First-principles data

Formula  Space group  Functional  Result
BiSc5Se4  Immm  DFT (r2SCAN)  volume of the unit cell 434.4 Å³; number of formula units Z 2
molybdenum triboride  #166  CHGNet 0.3.0 (machine-learned potential)  volume of the conventional unit cell (hexagonal axes, Z = 6) 222.9 Å³
Ti2W3Ni intermetallic  #5  hybrid DFT (HSE06)  unit-cell volume (12 atoms) 184.3 Å³
lead tin oxide PbSn3O8  #65  DFT-PBEsol  cell volume (24 atoms) 303.3 Å³; volume per atom 12.64 Å³
Ta2VO3(AsO4)3  P-1  r²SCAN+D4  unit cell volume (42 atoms) 498.5 Å³; volume per atom 11.87 Å³
Ge2HfSiN4O2  #1  SevenNet-l3i5 (machine-learned potential)  unit cell volume (10 atoms) 151.2 Å³
cesium rubidium bismuth fluoride CsRb2BiF6  #146  r²SCAN+SOC  cell volume V (hexagonal axes, 30 atoms) 697.1 Å³; volume per atom 23.24 Å³
BaAu2Sn2 intermetallic  #139  DFT (r2SCAN)  unit cell volume (Z = 2) 268.2 Å³
Ni3Sn4 intermetallic  #12  GAM  unit cell volume 256.5 Å³; number of atoms in the cell 14; volume per atom 18.32 Å³
Ni2InBi intermetallic  #31  DFT-PBE  unit cell volume (8 atoms) 144.5 Å³
Zn3SSe2  #156  SevenNet-l3i5 (machine-learned potential)  conventional cell volume (12 atoms) 334.0 Å³
Ba14Tm5TaO24  R-3  hybrid DFT (HSE06)  volume of the conventional unit cell (hexagonal axes, 132 atoms) 2368 Å³; volume per atom 17.94 Å³
FeMnPdNi intermetallic  #47  MACE-MPA-0 (machine-learned potential)  unit-cell volume 52.65 Å³; number of formula units Z 1
Hf2Al intermetallic  #194  MS0  unit cell volume (Z = 2) 116.2 Å³; volume per atom 19.37 Å³
strontium tantalum nickel arsenide SrTaNiAs2  #119  DFT (LDA)  unit cell volume 194.3 Å³; number of atoms in the cell 10
TlCu2Se2  I4/mmm  DFT (r2SCAN)  conventional cell volume 212.9 Å³; number of atoms in the cell 10
potassium tin sulfide KSn4S8  #12  r²SCAN+rVV10  conventional cell volume (26 atoms) 734.2 Å³
rock-salt YS  Fm-3m  MACE-MPA-0 (machine-learned potential)  conventional cell volume 170.0 Å³; number of atoms in the cell 8; volume per atom 21.25 Å³
Al4TeSeS2  #6  DFT (LDA)  conventional cell volume 200.0 Å³; number of atoms in the cell 8
strontium copper nickel nitride Sr2CuNiN2  #14  DFT (r2SCAN)  volume of the conventional unit cell 632.5 Å³; number of formula units Z 6
Lu2W2O9  Cmce  r²SCANh  conventional cell volume (52 atoms) 897.0 Å³; volume per atom 17.25 Å³
rosiaite-type calcium metaantimonate  -  DFT-PBEsol  cell volume V (Z = 1) 120.6 Å³
magnesium orthostannate  #55  r²SCAN+D3(BJ)  unit cell volume (14 atoms) 153.5 Å³
C5H5N5O  P21/c  r²SCAN+rVV10  conventional cell volume 583.7 Å³; number of atoms in the cell 64; volume per atom 9.120 Å³